crystal; symmetry; system; functional; result
diamond cubic Si; Fd-3m; As on Si's site next to Pt on Si's site; r2SCAN; "lowest energy found relative to the nearest-neighbour configuration for defects 3.85 Å apart in charge state -1 0.27 eV; lowest energy found relative to the nearest-neighbour configuration for defects 4.52 Å apart in charge state -1 0.41 eV; lowest energy found relative to the nearest-neighbour configuration for defects 5.45 Å apart in charge state -1 0.49 eV"
wurtzite AlN; -; hafnium–oxygen defect pair (Hf_Al–O_N); r2SCAN; "lowest energy found relative to the nearest-neighbour configuration for defects 3.08 Å apart in charge state +2 0.08 eV; lowest energy found relative to the nearest-neighbour configuration for defects 3.64 Å apart in charge state +2 -0.16 eV; lowest energy found relative to the nearest-neighbour configuration for defects 4.37 Å apart in charge state +2 -0.24 eV"
argutite (GeO₂); -; antimony–silicon defect pair (Sb_Ge–Si_Ge); r2SCAN; lowest energy found relative to the nearest-neighbour configuration for defects 4.41 Å apart in charge state +1 0.09 eV
alpha-quartz SiO₂; P3₂21; gallium–nitrogen defect pair (Ga_Si–N_O); r2SCAN; "lowest energy found relative to the nearest-neighbour configuration for defects 3.53 Å apart in charge state -2 -0.69 eV; lowest energy found relative to the nearest-neighbour configuration for defects 3.62 Å apart in charge state -2 -0.81 eV"
4H-SiC; -; germanium–phosphorus defect pair (Ge_Si–P_Si); r2SCAN; lowest energy found relative to the nearest-neighbour configuration for defects 4.36 Å apart in charge state +1 0.02 eV